DFT results

tetragonal Hf₅Pd₃ (P4/mmm, #123)
functional: GGA-PBEsol
frequency of the lowest Γ-point optical mode (negative values denote imaginary frequencies): 44.63 cm⁻¹

hexagonal Zr₆Ni₂₀P₁₃ (P-6, #174)
functional: r²SCAN
mean atoms-in-molecules (AIM) basin volume for Zr: 13.0 Å3
mean atoms-in-molecules (AIM) basin volume for Ni: 10.7 Å3
mean atoms-in-molecules (AIM) basin volume for P: 14.6 Å3

tetragonal lead titanate, vanadium atom occupying a Ti lattice site, 1 in 8
functional: r²SCAN
net spin magnetic moment per cell: 1 μB
largest local magnetic moment (spin contribution): 0.751 μB

tetragonal TiZn₂Al (P4/mmm, #123)
functional: HSE06
frequency of the lowest Γ-point optical mode (negative values denote imaginary frequencies): 146.4 cm⁻¹

monoclinic YCuSe₂(001) surface (C2/m, #12), terminated by Se over Y, from the bulk band edges
functional: HSE06
surface EA: 3.11 eV

hexagonal Nb₂CoNi₃ (P6₃/mmc, #194)
functional: r2SCAN+SOC
orbital moment μL of Co for spins parallel to the c axis: 0.076 μB
μ_orb of Co (spins ∥ a): 0.062 μB
μ_orb of Ni (spins ∥ a): 0.019 μB

rhombohedral MgNi₄O₈ (R-3m, #166), temperature: 300, mass of: Mg, mass: 96.0
functional: Boltzmann equation in r2SCAN+U, with Mg's mass set to 96
mean relative phonon linewidth at room temperature (BTE, r2SCAN+U, one element's mass changed): 0.75 %
coherence fraction κC/κL at room temperature (r2SCAN+U, BTE, one element's mass changed): 1.84 %
ratio of four-phonon to total scattering for heat-transporting modes at room temperature in an r2SCAN+U BTE calculation with the mass of one atomic species altered: 3.9 %
phonon MFP at 50% κL accumulation at room temperature from the r2SCAN+U BTE with the atomic mass of one element modified: 43.9 nm

monoclinic Ba₂In₂Ga (C2/m, #12)
functional: r²SCAN
second-order elastic constant C44: 25.4 GPa
second-order elastic constant C55: 21.2 GPa
second-order elastic constant C66: 12.5 GPa
second-order elastic constant C15: -2.9 GPa
second-order elastic constant C25: -0.7 GPa
second-order elastic constant C35: -7.9 GPa